crystal & space group & theory & theoretical nonpolar reference bandgap [eV] \\
\hline
hexagonal LiTcO4·3H2O & P63mc & r2SCAN+rVV10 & 1.16 \\